{"compound": "Ho2Au2Sn", "space_group": "P42/mnm", "method": "r2SCAN", "CIELAB lightness L*": 82, "color coordinate a*": -1, "CIE 1976 b* coordinate": 3, "colour coordinate C* (CIELAB)": 3}
{"compound": "tetragonal AlRh4Mg3", "space_group": "P4/mmm", "method": "r2SCAN", "CIELAB lightness L*": 79, "color coordinate a*": 1, "CIE 1976 b* coordinate": 3, "colour coordinate C* (CIELAB)": 4}
{"compound": "cubic BiGa4As3", "space_group": "P-43m", "method": "r²SCAN+rVV10", "CIELAB lightness L*": 69, "color coordinate a*": 1, "CIE 1976 b* coordinate": -1, "colour coordinate C* (CIELAB)": 1}
{"compound": "orthorhombic Au3Pd3Mg2", "space_group": "Pmmm", "method": "r2SCAN", "CIELAB lightness L*": 83, "color coordinate a*": 0.00, "CIE 1976 b* coordinate": 4, "colour coordinate C* (CIELAB)": 4}
{"compound": "tetragonal Sn2Pt5", "space_group": "P4/mmm", "method": "r2SCAN", "CIELAB lightness L*": 83, "color coordinate a*": 3, "CIE 1976 b* coordinate": -1, "colour coordinate C* (CIELAB)": 3}
{"compound": "CaLaZn10", "space_group": "Pmmm", "method": "r2SCAN", "CIELAB lightness L*": 83, "color coordinate a*": -2, "CIE 1976 b* coordinate": -3, "colour coordinate C* (CIELAB)": 3}
{"compound": "tetragonal SnNbRh2", "space_group": "I4/mmm", "method": "r2SCAN", "CIELAB lightness L*": 76, "color coordinate a*": 1, "CIE 1976 b* coordinate": -4, "colour coordinate C* (CIELAB)": 4}
{"compound": "rhombohedral AlAu4Ag2Ca", "space_group": "R-3m", "method": "r2SCAN", "CIELAB lightness L*": 90, "color coordinate a*": -2, "CIE 1976 b* coordinate": 5, "colour coordinate C* (CIELAB)": 5}
{"compound": "cubic Al7Cu16Tm6", "space_group": "Fm-3m", "method": "r2SCAN", "CIELAB lightness L*": 81, "color coordinate a*": 3, "CIE 1976 b* coordinate": 6, "colour coordinate C* (CIELAB)": 7}
{"compound": "NaAuTe", "space_group": "P63/mmc", "method": "r²SCAN+rVV10", "CIELAB lightness L*": 60, "color coordinate a*": 1, "CIE 1976 b* coordinate": -5, "colour coordinate C* (CIELAB)": 5}
{"compound": "orthorhombic InNb3C", "space_group": "Cmcm", "method": "r2SCAN", "CIELAB lightness L*": 76, "color coordinate a*": 2, "CIE 1976 b* coordinate": 0.00, "colour coordinate C* (CIELAB)": 2}
{"compound": "cubic FeV", "space_group": "Pm-3m", "method": "r2SCAN", "CIELAB lightness L*": 74, "color coordinate a*": 2, "CIE 1976 b* coordinate": -5, "colour coordinate C* (CIELAB)": 6}
{"compound": "orthorhombic Ga4In2Zn3", "space_group": "Fmmm", "method": "r2SCAN", "CIELAB lightness L*": 95, "color coordinate a*": 0.00, "CIE 1976 b* coordinate": 0.00, "colour coordinate C* (CIELAB)": 0.00}
{"compound": "Mg5ZnGa6", "space_group": "Immm", "method": "r2SCAN", "CIELAB lightness L*": 91, "color coordinate a*": 0.00, "CIE 1976 b* coordinate": 0.00, "colour coordinate C* (CIELAB)": 0.00}
{"compound": "Ti2Pd3", "space_group": "Cmcm", "method": "r2SCAN", "CIELAB lightness L*": 75, "color coordinate a*": -3, "CIE 1976 b* coordinate": 1, "colour coordinate C* (CIELAB)": 3}
{"compound": "rhombohedral AmFrS2", "space_group": "R-3m", "method": "r²SCAN+rVV10", "CIELAB lightness L*": 53, "color coordinate a*": 0.00, "CIE 1976 b* coordinate": 5, "colour coordinate C* (CIELAB)": 5}